DFT results

orthorhombic CrAs
functional: r²SCAN
elastic stiffness c44: 99.1 GPa
elastic stiffness c66: 56.9 GPa